Computed values

## cubic perovskite cesium calcium hydride
DFT-PBE results
calculated lowest direct bandgap: 3.16 eV

## CaC2-type strontium dicarbide, under uniaxial strain of +2% in the [110] direction, other dimensions fixed
DFT-PBE results
strain-induced change in total energy: 1.758 meV atom⁻¹
uniaxial tensile stress (negative in compression): 1.578 GPa

## cubic MgIn₂S₄ (magnesium indium sulfide) (space group Fd3̄m, No. 227)
DFT-PBEsol results
static dielectric constant κ: 12.1

## orthorhombic Mn₂Sr₂O₅ (space group Fmm2, No. 42)
r2SCAN+U results
D_calc: 5.20 g cm⁻³
decomposition energy (negative if stable): 117 meV atom⁻¹